Compound & Space group & Method & Result \\
\hline
triclinic Li4H16As3PC4O12 & P1, triclinic & r2SCAN+rVV10 & unit cell volume 408.0 Å³; number of formula units Z 1 \\
In3Ga2AlP6 & P-4m2 & DFT (PBEsol) & unit-cell volume 272.2 Å³; number of formula units Z 1 \\
monoclinic Ca3Sn2PbTe6 & C2/m, monoclinic & DFT (r2SCAN) & unit cell volume (Z = 2) 791.4 Å³; volume per atom 32.98 Å³ \\
monoclinic Ga3Te2Se & Cm, monoclinic & PET-OMat-S+D3(BJ) (machine-learned potential) & volume of the unit cell 677.7 Å³; number of formula units Z 4 \\
cubic Ta3Pd & Pm-3n, cubic & WC & unit cell volume (Z = 2) 135.7 Å³; volume per atom 16.96 Å³ \\
tetragonal WRhPtNi & I-4m2, tetragonal & DFT (r2SCAN) & unit-cell volume (8 atoms) 109.6 Å³ \\
TaMo5 & P2/m & DFT (r2SCAN) & conventional cell volume (6 atoms) 95.87 Å³ \\
YHfPdCu & F-43m & HISS & cell volume V 312.3 Å³; number of formula units Z 4 \\
ZnInSbSe & R3m & r2SCAN+rVV10 & volume of the unit cell (hexagonal axes, 12 atoms) 346.8 Å³; volume per atom 28.90 Å³ \\
CdInPSe & R3m & HISS & unit cell volume (hexagonal axes, 12 atoms) 320.3 Å³ \\
rhombohedral Mg3HfNi8 & R3m, rhombohedral & DFT (r2SCAN) & volume of the conventional unit cell (hexagonal axes, 36 atoms) 464.4 Å³ \\
monoclinic AgMnTeO6 & C2, monoclinic & DFT (PBE) & cell volume V 222.7 Å³; number of atoms in the cell 18 \\
monoclinic Au2Si3Bi & C2/m, monoclinic & DFT (r2SCAN) & cell volume (96 atoms) 2057 Å³ \\
tetragonal RaBe2N2 & I4/mcm, tetragonal & hybrid DFT (HSE06) & cell volume 281.8 Å³; number of formula units Z 4 \\
hexagonal CaIn2 & P63/mmc, hexagonal & MACE-MPA-0 (machine-learned potential) & cell volume V (Z = 2) 163.2 Å³; volume per atom 27.19 Å³ \\
Mg5Tl2 & Ibam & DFT (r2SCAN) & volume of the unit cell (Z = 4) 642.3 Å³ \\